Computed values

rhombohedral Y₄Ag₂ZnAl (R3̄m) was studied in PET-OMat-S (machine-learned potential), where its unit cell volume (hexagonal axes) equals 574.1 Å³ and its number of formula units Z equals 3. Fe3Pt2Ni (C2/m) was studied in EAM (force field), where its unit cell volume equals 144.6 Å³, its number of atoms in the cell equals 12 and its volume per atom equals 12.05 Å³. GeSi5 (Imm2) was studied in LDA, where its unit cell volume (12 atoms) equals 241.8 Å³. Within HSE06, monoclinic TaVPd₁₀ (C2/m) is found to have a unit cell volume of 360.4 Å³ and a number of formula units Z of 2.